Computed values

Crystal	Symmetry	System	observed	Method	Remark	Formation energy [eV per atom]
AgPd2F6	P42/mnm	-	-	DFT (r2SCAN)	-	-1.4
NbTi₃CN₃	R3m	-	-	DFT (r2SCAN)	-	-1.6
Y₄CaBaO₈	F-43m	-	-	DFT (r2SCAN)	-	-3.6
AuLaTe	P4/nmm	-	-	PET-OMat-S (machine-learned potential)	-	-1.2
WMoS4	Pm	-	-	HSE06+D3	-	-0.9
PdLaGe₂	Cmcm	-	-	mBEEF	doubtful: it includes the strain energy of another functional's geometry	-0.9
Ga₂Y₂Sr	P4/mbm	-	-	DFT (r2SCAN)	-	-0.4
Rh₆SrB₄	P6/mmm	-	-	DFT (r2SCAN)	-	-0.5
Ga₃IrLa₃Ge₂	P-62m	-	-	DFT (r2SCAN)	-	-0.8
In₇Te	Cmmm	-	-	vdW-DF-cx	-	0.0
CrₓMn₁₋ₓAs (x = 0.25)	P6₃/mmc	configurationally random alloy	-	DFT (r2SCAN)	-	-0.4
gamma-triphosphorus pentanitride	-	-	P3N5 (phase not stated): formation enthalpy -71.4 kcal/mol (298 K)	DFT (r2SCAN)	-	-0.3
ZnCaSSe	P-4m2	-	-	WC	doubtful: it includes the strain energy of another functional's geometry	-1.2
Fe₂CrMgB₄	Pmmm	-	-	DFT (PBEsol)	-	-0.4
In₅Ni₂Ti	I4/mmm	-	-	DFT (r2SCAN)	-	-0.1
Zn2NiCu	P4/mmm	-	-	rMS-RPBEl	-	-0.2
SrBaNaO₆At	F-43m	-	-	DFT (r2SCAN)	-	-1.9
BiFe₂SbO₈	Immm	-	-	DFT (r2SCAN)	doubtful: it includes the strain energy of another functional's geometry	-1.3
AlPt₂Sc₂	C2/c	-	-	DFT (r2SCAN)	-	-1.2
Sr2YBiSe5	Pnma	-	-	DFT (r2SCAN)	-	-1.7
Pt₄Rh₄Mo	I4/mmm	-	-	DFT (PBEsol)	-	-0.2
HoNaCs₂Cl₆	Fm-3m	-	-	r²SCAN+rVV10	-	-2.5
Hf2Zr2S5Te3	Pm	-	-	vdW-DF-cx	doubtful: it includes the strain energy of another functional's geometry	-1.4
TiNiSi	P4/nmm	-	-	DFT (PBEsol)	-	-0.8